Simulation summary

compound  space group  functional  mean distance from the Si site to its 4 nearest neighbours [Å]
Si<sub>2</sub>SSe<sub>3</sub>  C2  r²SCAN  2.252